Computed values

According to r2SCAN+SOC, holes in Al2GeSe (I-42d) has a S at carrier concentration 1e+18 cm⁻³ and T = 600 K of 715 uV/K, a S at carrier concentration 1e+19 cm⁻³ and T = 600 K of 517 uV/K, a S at carrier concentration 1e+20 cm⁻³ and T = 600 K of 321 uV/K and a S at carrier concentration 1e+21 cm⁻³ and T = 600 K of 139 uV/K.
According to r²SCAN, Cu3La4O4Se4 (I-42m) has a d_NN(La–O) of 2.37 Å and a d_NN(Cu–Se) of 2.46 Å.